Fe₂S₃N (C2/m), C2/m chemical order, 50% hetero-pairs by PBEsol -> formation energy -0.37 eV per atom
SbNi₈CuSn₂ (P3m1) by HSE06 (remark: doubtful: it includes the strain energy of another functional's geometry) -> formation energy -0.13 eV per atom